Computed values

Crystal	Space group	Theory	D(EF) [per eV per atom]
La2Pd3AuSn2	P3m1	r²SCAN	0.56
La₈RuRh₂	C2/m	r²SCAN	0.96
ScGaAl	P6̄m2	r²SCAN	0.38
Cr₄GeSiC₂	P6̄m2	r²SCAN	0.62
Y₃Sc₇Rh₄	C2/m	r²SCAN	0.78
Ti₈Sn₂Bi	C2/m	r²SCAN	0.69
ZrPd₄Zn₃	R3̄m	r²SCAN	0.41
LaScZrIr2	I-4m2	r²SCAN	0.80
Ce₂Ni₁₂As₇	P6̄	r²SCAN	0.60
Ca₂HfZrP₄	P2/m	r²SCAN	0.11
Cu₃GeSe₃S	Cm	r²SCAN	0.55
Pd₈In₂S	Immm	r²SCAN	0.45
Ti₄Pt₂O	Fd3̄m	r²SCAN	0.76
TiFeAl	Cmcm	r²SCAN	0.61
Ca₃Pt₂Ga₄	C2/m	r²SCAN	0.49
Ru2MoGa	P4/mmm	r²SCAN	0.57